Within r²SCAN, NiMgSrH₄ (P2₁3, No. 198) is found to have an EFG tensor eigenvalue V_zz for Sr of 6.99 ×10²¹ V/m², a η of the EFG at Sr of 0.00, a magnitude of the Sr quadrupole coupling constant of 51.6 MHz, a position of the highest-frequency peak in the strontium NQR spectrum of 8.59 MHz, an EFG tensor eigenvalue V_zz for Mg of 2.66 ×10²¹ V/m² and a η of the EFG at Mg of 0.00.